First-principles data

Boltzmann equation in r2SCAN+U predicts that BaW2O6 (C2/m) (remark: without scattering by spins) has a r2SCAN+U Boltzmann-transport phonon thermal conductivity anisotropy factor (highest/lowest direction) at T = 300 K of 2.01, a κ_lat along the lowest-conductivity axis (T = 300 K, BTE, r²SCAN+U) of 2.17 W m⁻¹ K⁻¹ and an average lattice thermal conductivity at 300 K (r2SCAN+U) of 3.54 W m⁻¹ K⁻¹.